[PBEsol] Zn5CdO6 (space group No. 156): volume of the conventional unit cell = 148.9 Å³, number of atoms in the cell = 12
[r2SCAN] K2Te5 (space group No. 12): volume of the conventional unit cell (Z = 2) = 531.7 Å³
[PBEsol] CsRbK2Pd2Te4 (space group C2): volume of the conventional unit cell = 678.8 Å³, number of formula units Z = 2
[PBE] MnO2 (space group P42nm): volume of the conventional unit cell (6 atoms) = 56.54 Å³
[r2SCAN+rVV10] MgTe9 (space group C2): volume of the conventional unit cell (20 atoms) = 666.4 Å³
[HSE06] BaSrO2 (space group Pmmn): volume of the conventional unit cell = 152.9 Å³, number of atoms in the cell = 8
[LDA] PbCsCl3 (space group No. 62): volume of the conventional unit cell = 601.7 Å³, number of formula units Z = 4
[PET-OMat-S (machine-learned potential)] B4P2AsSb (space group P3m1): volume of the conventional unit cell = 111.3 Å³, number of formula units Z = 1
[rev-vdW-DF2] RhCa2Si (space group No. 38): volume of the conventional unit cell = 191.3 Å³, number of atoms in the cell = 8, volume per atom = 23.91 Å³
[r2SCAN] Hf2Si (space group No. 140): volume of the conventional unit cell (Z = 4) = 222.2 Å³, volume per atom = 18.52 Å³
[r2SCAN+rVV10] K3SnTe3 (space group C2/m): volume of the conventional unit cell = 1111 Å³, number of formula units Z = 4, volume per atom = 39.68 Å³
[PET-OMAD-S (machine-learned potential)] Nb5TaN6 (space group No. 187): volume of the conventional unit cell = 128.0 Å³, number of formula units Z = 1
[PET-OMat-S (machine-learned potential)] PbMg (space group No. 194): volume of the conventional unit cell (4 atoms) = 113.9 Å³
[PET-OMat-S (machine-learned potential)] HfN (space group No. 194): volume of the conventional unit cell = 46.86 Å³, number of atoms in the cell = 4
[r2SCAN] Hf2CN (space group No. 123): volume of the conventional unit cell (Z = 1) = 48.12 Å³, volume per atom = 12.03 Å³
[WC] LiMgHgBi (space group F-43m): volume of the conventional unit cell = 347.4 Å³, number of formula units Z = 4
[r2SCAN] Be2ZnO3 (space group No. 36): volume of the conventional unit cell = 197.3 Å³, number of formula units Z = 4
[PET-OMat-S (machine-learned potential)] YTiF6 (space group Fm-3m): volume of the conventional unit cell (32 atoms) = 580.6 Å³, volume per atom = 18.15 Å³
[EAM (force field)] CoAl4 (space group I4/mmm): volume of the conventional unit cell = 154.7 Å³, number of atoms in the cell = 10
[PBE] fluorite-type CoSi2 (space group Fm-3m): volume of the conventional unit cell = 153.9 Å³, number of formula units Z = 4
[r2SCAN+SOC] Hf4TaN4 (space group I4/m): volume of the conventional unit cell = 224.6 Å³, number of formula units Z = 2, volume per atom = 12.48 Å³
[HSE06] MgCu2GeTe4 (space group I-42m): volume of the conventional unit cell (16 atoms) = 457.8 Å³
[r2SCAN+rVV10] Ag2SrBaRb4 (space group No. 160): volume of the conventional unit cell (hexagonal axes, 24 atoms) = 1490 Å³, volume per atom = 62.07 Å³
[r2SCAN] RbAuAl2Te4 (space group C2/c): volume of the conventional unit cell (Z = 16) = 4691 Å³